Simulation summary

Pt7Ni2 (space group P-31m) (spins alternating (11-20) planes) was studied in DFT (r2SCAN) (remark: doubtful: it includes the strain energy of another functional's geometry), where its energy with respect to the ferromagnetically initialized state equals 9.35 meV per Ni atom.